Calculated properties

vdW-DF3-opt2 gives Hf2SnS3Te3 (space group P3m1) a unit cell volume of 236.2 Å³, a number of formula units Z of 1 and a volume per atom of 26.25 Å³.

r2SCAN meta-GGA gives B2 AuCd (space group Pm-3m) a unit cell volume of 37.71 Å³, a number of atoms in the cell of 2 and a volume per atom of 18.86 Å³.

r²SCAN+U+rVV10 predicts that H13Mn3O17P7 (space group No. 1) has a unit cell volume (80 atoms) of 1045 Å³ and a volume per atom of 13.06 Å³.

r2SCAN meta-GGA predicts that AlAsGaSb (space group No. 156) has a volume of the conventional unit cell of 310.7 Å³, a number of atoms in the cell of 12 and a volume per atom of 25.90 Å³.

SevenNet-l3i5 (machine-learned potential) predicts that Au5MgP (space group No. 123) has a cell volume (Z = 1) of 127.8 Å³.

DFT-LDA predicts that Sb2SeTe2 (space group No. 160) has a cell volume V (hexagonal axes) of 438.3 Å³ and a number of atoms in the cell of 15.

DFT (PBEsol) gives CoGeNiSi (space group No. 26) a cell volume V (Z = 2) of 97.83 Å³.

MACE-MPA-0 (machine-learned potential) gives ScRh6AsP3 (space group P-6) a conventional cell volume (Z = 1) of 160.1 Å³ and a volume per atom of 14.55 Å³.

r2SCAN meta-GGA gives AlGaMg (space group No. 74) a unit cell volume of 218.1 Å³, a number of formula units Z of 4 and a volume per atom of 18.18 Å³.

PET-MAD-S 1.6 (machine-learned potential) predicts that InLa3 (space group No. 225) has a unit cell volume (16 atoms) of 509.6 Å³.

r2SCAN meta-GGA gives Al8Sb2Te9 (space group No. 4) a unit cell volume (Z = 2) of 1207 Å³.

r2SCAN meta-GGA predicts that LaO8Ta2Y (space group No. 5) has a cell volume of 312.9 Å³, a number of atoms in the cell of 24 and a volume per atom of 13.04 Å³.

HSE06 hybrid DFT gives PbSe3SnZn (space group No. 107) a unit cell volume (Z = 2) of 316.0 Å³.

DFT-LDA gives stannite Cu2HgSe4Sn (space group No. 121) a volume of the unit cell (16 atoms) of 376.5 Å³.

DFT (PBEsol) gives F8MgZn3 (space group No. 71) a unit cell volume of 275.3 Å³ and a number of formula units Z of 2.

HSE06 hybrid DFT predicts that GeLiNO (space group No. 148) has a volume of the unit cell (hexagonal axes, 72 atoms) of 970.6 Å³.

r2SCAN meta-GGA predicts that LiPb6Rh (space group No. 148) has a unit-cell volume (hexagonal axes, Z = 3) of 670.3 Å³ and a volume per atom of 27.93 Å³.

HISS+SOC gives AsIn2P (space group No. 12) a volume of the conventional unit cell of 171.0 Å³ and a number of formula units Z of 2.

r2SCAN meta-GGA predicts that CaF6Rb4 (space group No. 167) has a volume of the unit cell (hexagonal axes, Z = 6) of 1338 Å³.

DFT (PBE) gives MgO2Zn (space group No. 40) a cell volume V of 410.6 Å³ and a number of formula units Z of 8.

r2SCAN meta-GGA gives Ba3In2Sn2 (space group Immm) a unit-cell volume of 538.6 Å³, a number of atoms in the cell of 14 and a volume per atom of 38.47 Å³.

rigid-ion Morse (force field) predicts that tetragonal CaTiO3 (space group I4/mcm) has a unit-cell volume (Z = 4) of 225.7 Å³.

PET-OMat-S (machine-learned potential) predicts that Cd3Se3Sn2Te2 (space group No. 160) has a cell volume V (hexagonal axes) of 1073 Å³ and a number of formula units Z of 3.

r2SCAN meta-GGA gives In2Sr (space group No. 194) a volume of the conventional unit cell of 178.7 Å³ and a number of formula units Z of 2.

r²SCANh gives CuO6RuTi (space group No. 65) a cell volume of 363.6 Å³, a number of formula units Z of 4 and a volume per atom of 10.10 Å³.

DFT (PBE) gives GePdPtSi (space group No. 6) a unit cell volume (8 atoms) of 127.8 Å³ and a volume per atom of 15.98 Å³.

r2SCAN meta-GGA gives YCuTeSe (space group P3m1) a conventional cell volume (Z = 1) of 101.3 Å³.

r²SCAN+rVV10 predicts that Ga2TaTe5 (space group No. 11) has a unit cell volume (Z = 4) of 1045 Å³ and a volume per atom of 32.66 Å³.

r²SCAN+U predicts that AgNiO8Tc2 (space group No. 12) has a volume of the unit cell (Z = 2) of 347.0 Å³.

rVV10 predicts that HfTeSe (space group C2/m) has a unit-cell volume (Z = 4) of 346.0 Å³.

r2SCAN meta-GGA predicts that AlCo4GeMn2 (space group No. 166) has a unit-cell volume (hexagonal axes) of 273.8 Å³ and a number of atoms in the cell of 24.

EAM (force field) predicts that CoFe2Ni (space group No. 47) has a volume of the conventional unit cell of 45.47 Å³ and a number of atoms in the cell of 4.